Simulation summary

Calculations on NaCl-type PbTe with LAK yield a unit cell volume (Z = 4) of 302.4 Å³.
Calculations on trigonal Ge₃Cl₄Br₂ in P3̄m1 with rev-vdW-DF2 yield a conventional cell volume of 242.0 Å³, a number of atoms in the cell of 9 and a volume per atom of 26.88 Å³.
Calculations on AcCmZr2O7 in Imma with r²SCAN yield a conventional cell volume of 637.6 Å³ and a number of atoms in the cell of 44.
Calculations on ScHfFe4 in F-43m with PET-OMat-S (machine-learned potential) yield a unit-cell volume of 337.6 Å³ and a number of atoms in the cell of 24.
Calculations on monoclinic BaGe₂O₅ in C2/m with r²SCAN yield a cell volume V of 594.1 Å³ and a number of formula units Z of 6.
With GGA-PBEsol, we obtain for Ag2ZnPbS4 in I-4 a conventional cell volume (Z = 2) of 367.9 Å³.
Calculations on monoclinic FeCo₂NiB₂ in Cm with GGA-PBEsol yield a volume of the conventional unit cell of 101.8 Å³ and a number of atoms in the cell of 12.
Calculations on tetragonal perovskite SrZrO₃ with rigid-ion Morse (force field) yield a volume of the conventional unit cell (20 atoms) of 282.4 Å³.
Calculations on monoclinic Ag₂NiSn in Pm with GGA-PBEsol yield a unit-cell volume (Z = 2) of 130.5 Å³.
With HSE, we obtain for LiNbO3-type PbZnO₃ a unit-cell volume (hexagonal axes) of 364.5 Å³, a number of formula units Z of 6 and a volume per atom of 12.15 Å³.
Calculations on hexagonal Th₂IrAs₂ in P6₃/mmc with r²SCAN yield a volume of the unit cell of 237.6 Å³, a number of formula units Z of 2 and a volume per atom of 23.76 Å³.
With HSE06+D3, we obtain for tetragonal BeAl₂As₂I₂ in P4̄2₁m a volume of the unit cell of 356.2 Å³ and a number of formula units Z of 2.
Calculations on vacancy-ordered double perovskite Cs₂HfI₆ with PET-OMAD-S (machine-learned potential) yield a cell volume (36 atoms) of 1521 Å³.
Calculations on cubic La₃Au₃Bi₂Sb₂ in I2₁3 with HSE yield a cell volume (40 atoms) of 1081 Å³.
With RPBE, we obtain for rhombohedral Sc₂GaAlO₆ in R3 a unit-cell volume (hexagonal axes) of 323.9 Å³, a number of formula units Z of 3 and a volume per atom of 10.80 Å³.
Calculations on orthorhombic BaPoO₃ in Pnma with r²SCAN yield a cell volume (Z = 4) of 395.4 Å³ and a volume per atom of 19.77 Å³.
Calculations on orthorhombic K₂AgAuO₄ in Amm2 with r²SCAN yield a volume of the conventional unit cell of 301.9 Å³ and a number of formula units Z of 2.
With vdW-DF3-opt2, we obtain for Nb2CS2 in R-3m a unit cell volume (hexagonal axes, Z = 3) of 234.6 Å³ and a volume per atom of 15.64 Å³.
Calculations on B2 NiMn with r²SCAN yield a cell volume (Z = 1) of 24.89 Å³ and a volume per atom of 12.45 Å³.
Calculations on spinel MgRh₂O₄ in Fd3̄m with r²SCAN+U yield a cell volume (56 atoms) of 624.4 Å³.
With GGA-PBEsol, we obtain for cubic Ta₇Ag in Im3̄m a volume of the conventional unit cell of 278.8 Å³ and a number of atoms in the cell of 16.
Calculations on monoclinic TiGeSiN₄ in Pm with PET-OMAD-S+D3(BJ) (machine-learned potential) yield a volume of the unit cell (14 atoms) of 165.6 Å³.
Calculations on Ni2Pd4Cu3 in I4/mmm with r²SCAN yield a volume of the unit cell (Z = 2) of 231.7 Å³ and a volume per atom of 12.87 Å³.
With r²SCAN, we obtain for monoclinic FeTi₂O₅ in C2/c a cell volume V (32 atoms) of 338.9 Å³.